DFT results

LiFeHfTiO₆ (space group No. 146) | r2SCAN | unit-cell volume (hexagonal axes, Z = 3) 320.8 Å³ | volume per atom 10.69 Å³